First-principles data

HSE06 gives CrCuF<sub>6</sub> (P-1, no. 2) a magnetic moment of 3.00 μB/formula unit.
LDA gives Al<sub>2</sub>Cu<sub>3</sub>Co<sub>3</sub>Ni<sub>2</sub> (Pm, no. 6) (remark: another spin order may be lower) a magnetic moment of 4.63 μB/formula unit.
r2SCAN predicts that Cr23C6 (Fm-3m) has a magnetic moment of 1.70 μB/formula unit.
r2SCAN predicts that Gd2O (R-3m) has a magnetic moment of 0.00 μB/formula unit.
HSE06 predicts that MnTe (P42/mnm) (remark: not the ground state) has a magnetic moment of 5.0 μB/formula unit.
PBE predicts that LuRbO<sub>2</sub> (R-3m, no. 166) has a magnetic moment of 0.00 μB/formula unit.
r2SCAN predicts that WO3 (P4/nmm) has a magnetic moment of 0.00 μB/formula unit.
r²SCAN+rVV10 predicts that Cu<sub>2</sub>AgK<sub>2</sub>Cl<sub>6</sub> (C2/m, no. 12) has a magnetic moment of 0.00 μB/formula unit.
HSE06 gives rock salt CaO (Fm-3m, no. 225) a magnetic moment of 0.00 μB/formula unit.
HSE06 gives GaRuFe (Cm, no. 8) (remark: not the ground state) a magnetic moment of 3.12 μB/formula unit.
r2SCAN gives TiAuIn (P-62m) (remark: the magnetic order is undecided) a magnetic moment of 1.2 μB/formula unit.
PBE gives BaNdMn2O6 (P4/mmm) (remark: 4f moments left out) a magnetic moment of 0.00 μB/formula unit.
r2SCAN predicts that NbSr<sub>3</sub>KO<sub>6</sub> (R-3c, no. 167) has a magnetic moment of 0.00 μB/formula unit.
r2SCAN predicts that Be<sub>4</sub>Ti<sub>3</sub>C<sub>5</sub> (R-3m, no. 166) has a magnetic moment of 0.00 μB/formula unit.
LDA gives CoSbO<sub>3</sub> (P4mm, no. 99) a magnetic moment of 0.00 μB/formula unit.
r2SCAN predicts that Al<sub>2</sub>CuY (R-3m, no. 166) has a magnetic moment of 0.00 μB/formula unit.
r2SCAN predicts that Al<sub>4</sub>Fe<sub>16</sub>Ti<sub>5</sub>Si<sub>3</sub> (Immm, no. 71) (remark: the magnetic order is undecided) has a magnetic moment of 0.00 μB/formula unit.
r²SCAN+rVV10 gives TiZrTe<sub>4</sub> (P2/m, no. 10) a magnetic moment of 0.00 μB/formula unit.
r2SCAN predicts that MnFe2Co2 (R-3m) has a magnetic moment of 12.53 μB/formula unit.
PBE predicts that MnRb<sub>3</sub>O<sub>4</sub> (P2<sub>1</sub>/m, no. 11) has a magnetic moment of 0.00 μB/formula unit.
r2SCAN gives Ba4Sb2O (I4mm) a magnetic moment of 0.00 μB/formula unit.
r²SCANh predicts that Zn<sub>3</sub>Si<sub>2</sub>P<sub>6</sub>H<sub>4</sub> (I-42d, no. 122) has a magnetic moment of 0.00 μB/formula unit.
PBEsol predicts that Cu<sub>2</sub>NiPt (Pmm2, no. 25) has a magnetic moment of 0.33 μB/formula unit.
r2SCAN predicts that MoTi<sub>3</sub> (R-3m, no. 166) has a magnetic moment of 2.27 μB/formula unit.
LDA gives ReSeTe (P-6m2, no. 187) a magnetic moment of 0.01 μB/formula unit.
r²SCAN+U gives Mo<sub>15</sub>TiY<sub>16</sub>O<sub>48</sub> (P-1, no. 2) a magnetic moment of 2.00 μB/formula unit.
r²SCAN+D4 predicts that orthorhombic FeNdO<sub>3</sub> (remark: in its own antiferromagnetic order; 4f moments left out) has a magnetic moment of 0.00 μB/formula unit.
HSEsol gives CoNiBr4 (C2/m) (remark: another spin order may be lower) a magnetic moment of 5.00 μB/formula unit.
r²SCAN+U predicts that Fe<sub>6</sub>ZnO<sub>7</sub> (R-3, no. 148) has a magnetic moment of 0.00 μB/formula unit.
r²SCAN+U gives defect chalcopyrite Ga<sub>2</sub>CdS<sub>4</sub> (I-4, no. 82) a magnetic moment of 0.00 μB/formula unit.
HSE06 predicts that HfCo2Au (P4/mmm) has a magnetic moment of 1.70 μB/formula unit.
r²SCAN+rVV10 gives NaZnAs (P4/nmm) a magnetic moment of 0.00 μB/formula unit.